DFT results

## AsIn3P2 (Cc)
HSE06 results
least vertical distance from the electrons' band to the next, near its edge, in HSE06, up to 5 eV: 0.82 eV

## BaGe4O9 (P321)
HSE06 results
least vertical distance from the electrons' band to the next, near its edge, in HSE06, up to 5 eV: 1.63 eV

## GaAlGe2Si4Te2 (R3m)
HSE06 results
least vertical distance from the electrons' band to the next, near its edge, in HSE06, up to 5 eV: 0.09 eV